Computed values

r²SCAN+U run on Ba4Fe3O10 in Cmce finished: cell volume = 967.6 Å³, number of formula units Z = 4, volume per atom = 14.23 Å³
DFT (PBEsol) run on MnPt2Ni9 in No. 164 finished: cell volume = 137.1 Å³, number of atoms in the cell = 12
DFT (PBE) run on InGa2Al3P5N in No. 8 finished: cell volume (Z = 2) = 480.7 Å³, volume per atom = 20.03 Å³
DFT-LDA run on hexagonal boron nitride finished: cell volume (4 atoms) = 35.14 Å³